* RbSn2Ta3O10 (space group Amm2): r²SCAN density 7.11 g/cm³, cohesive energy 6.26 eV/atom
* antifluorite Mg2Sn (space group Fm-3m): r²SCAN density 3.60 g/cm³, energy above competing phases -65 meV/atom, cohesive energy 2.49 eV/atom; vs experimental value: density 3.53 g/cm³ (298 K)
* K₂PdS₂ (space group Immm): r²SCAN density 3.42 g/cm³, energy above competing phases -71 meV/atom, cohesive energy 3.42 eV/atom
* L12 ScPt3 (space group Pm-3m), +4.5% uniaxial strain along [001]: GGA-PBEsol density 16.67 g/cm³, mean distance to the nearest neighbour 2.757 Å, shortest distance from Pt to its first shell of neighbours 2.757 Å, longest distance from Pt to its first shell of neighbours 2.840 Å, mean transverse strain -1.365 %
* Rh2B (space group I4/mcm): GGA-PBE density 10.56 g/cm³, energy above competing phases 153 meV/atom, cohesive energy 6.03 eV/atom, states at Fermi level 1.25 per eV per atom
* cubic perovskite F₃RbV: r²SCAN+rVV10 density 4.47 g/cm³, energy above competing phases -29 meV/atom, cohesive energy 4.82 eV/atom
* AcGe₂Mo₂Tc₂ (space group Cmmm): GGA-PBE density 9.28 g/cm³, energy above competing phases 37 meV/atom, cohesive energy 5.62 eV/atom, states at Fermi level 0.68 per eV per atom
* Hf(CN₂)₂ (hafnium carbodiimide) (space group Pn3̄m): GGA-PBE density 2.05 g/cm³, energy above competing phases 118 meV/atom, cohesive energy 6.59 eV/atom
* MoSCl (space group F-43m): rev-vdW-DF2 density 4.78 g/cm³, energy above competing phases -10 meV/atom
* AlFeGa₄Sc (space group P4/mmm): r²SCAN density 5.94 g/cm³, energy above competing phases 29 meV/atom, cohesive energy 3.73 eV/atom, states at Fermi level 0.26 per eV per atom
* AlCaLaO₄ (space group I4mm): r²SCAN density 5.30 g/cm³, energy above competing phases 29 meV/atom, cohesive energy 6.47 eV/atom
* HLiNb₂O₆ (space group P1): r²SCAN+rVV10 density 4.53 g/cm³, energy above competing phases 22 meV/atom, cohesive energy 6.05 eV/atom